crystal; space group; theory; remark; magnetic moment per formula unit [μB]
K2V2O5; Pbam, No. 55; r2SCAN; the magnetic order is undecided; 2.00